Computed values

F (Fmmm), at 3 GPa by HSE06+D3 (remark: doubtful: two programs disagree under rVV10) -> longest F bond length in the first coordination shell 1.387 Å, volume strain ε_V -21.28 %